Calculated properties

r2SCAN predicts that Sc3Ru2Si4 (C2/m) has a C46 of 0.7 GPa. r2SCAN predicts that the indium tantalum oxide InTaO3 (C2/m) has a C44 of 5.0 GPa, a C55 of 28.7 GPa, a C66 of 26.1 GPa, a C15 of 20.5 GPa, a C25 of 9.6 GPa and a C35 of 12.9 GPa. r2SCAN gives intermetallic Sc2PdAuGa4 (Amm2) a C44 of 45.4 GPa, a C55 of 71.1 GPa and a C66 of 81.6 GPa. r2SCAN predicts that intermetallic Y2PdZn4Ga3 (P-4m2) has a C11 of 133 GPa, a C12 of 59.4 GPa, a C13 of 80.2 GPa, a C33 of 139 GPa, a C44 of 39.2 GPa and a C66 of 41.5 GPa. r2SCAN predicts that intermetallic SrAgAuGa2 (Imm2) has a C11 of 99.3 GPa, a C12 of 34.9 GPa, a C13 of 62.8 GPa, a C22 of 112 GPa, a C23 of 61.3 GPa and a C33 of 94.1 GPa. r2SCAN predicts that scheelite-type DyVO4 has a C16 of 28.8 GPa. r2SCAN gives CuTeSe (P213) a C11 of 82.6 GPa, a C12 of 51.8 GPa and a C44 of 30.0 GPa. r2SCAN predicts that the vanadium gold antimonide V6AuSb (Pm-3) has a C11 of 273 GPa, a C12 of 63.6 GPa and a C44 of 65.9 GPa. r2SCAN gives the barium iridium oxide Ba4Ir3O10 (P21/c) a C44 of 37.6 GPa, a C55 of 44.1 GPa, a C66 of 44.4 GPa, a C15 of 2.7 GPa, a C25 of 2.6 GPa and a C35 of -2.2 GPa. r2SCAN gives the barium yttrium zinc sulfide BaY2ZnS5 (I4/mcm) a C11 of 112 GPa, a C12 of 55.4 GPa, a C13 of 42.6 GPa, a C33 of 140 GPa, a C44 of 39.6 GPa and a C66 of 43.2 GPa. r²SCAN+rVV10 predicts that CsBaVS4 (Pnma) has a C11 of 37.0 GPa, a C12 of 11.7 GPa, a C13 of 25.3 GPa, a C22 of 52.7 GPa, a C23 of 16.0 GPa and a C33 of 47.7 GPa. r2SCAN gives intermetallic TiCuZnIn (Pmmm) a C11 of 160 GPa, a C12 of 98.2 GPa, a C13 of 71.6 GPa, a C22 of 134 GPa, a C23 of 91.6 GPa and a C33 of 161 GPa.